crystal  symmetry  theory  net magnetic moment μ [μ_B/atom]
orthorhombic Gd2SiO4Te  Pbcm  r2SCAN  0.00
rhombohedral NaSb(BO3)2  R-3  r2SCAN  0.00
scheelite-type NaBiMo2O8  I-4  r²SCAN+rVV10  0.00
rhombohedral KAl(CO3)2  R-3  r2SCAN  0.00
orthorhombic MnVF4  Cmmm  r2SCAN  0.33
monoclinic ScAsP4  P21/m  HSE06  0.00
cubic IrAsTe  P213  r²SCAN+D4  0.00
hexagonal Cs2Ge5  P63/mmc  r2SCAN  0.00
orthorhombic VSiB  Pnma  r2SCAN  0.00
NaHg  P63/mmc  r2SCAN  0.00
tetragonal Ta4CoAs  I422  r2SCAN  0.00
hexagonal Co7Ni  P63/mmc  r2SCAN  1.67
Eu2H2S  P-3m1  r2SCAN  2.80
orthorhombic YbBi2  Cmcm  r²SCAN+rVV10  0.00
tetragonal CsTlMoO4  I-4  r2SCAN  0.00
tetragonal BaPdN  P42/mmc  r2SCAN  0.00